With r²SCAN, we obtain for A15 GaNb3 a λ at the reflectance dip of 460 nm and a reflectance at the dip minimum of 52 %. Calculations on ScNiPdAl [F-43m] with r²SCAN yield a λ at the reflectance dip of 540 nm and a reflectance at the dip minimum of 37 %. With r²SCAN, we obtain for Y3Cu4Ge4 [Immm] a λ at the reflectance dip of 500 nm and a reflectance at the dip minimum of 35 %. With r²SCAN, we obtain for Li3Pt2Si [I41/amd] a λ at the reflectance dip of 480 nm and a reflectance at the dip minimum of 46 %. With r²SCAN, we obtain for Cr2B [C2/m] a λ at the reflectance dip of 410 nm and a reflectance at the dip minimum of 56 %. With r²SCAN+rVV10, we obtain for BiSn2Ga [P4/mmm] a λ at the reflectance dip of 570 nm and a reflectance at the dip minimum of 78 %. Calculations on ZnV2Ti2 [I4/mmm] with r²SCAN yield a λ at the reflectance dip of 420 nm and a reflectance at the dip minimum of 51 %. Calculations on In5IrY3 [P-62m] with r²SCAN yield a λ at the reflectance dip of 520 nm and a reflectance at the dip minimum of 46 %.